According to MACE-MPA-0 (machine-learned potential), WMoCGe in P3m1 has a volume per atom of 12.8 Å3/atom.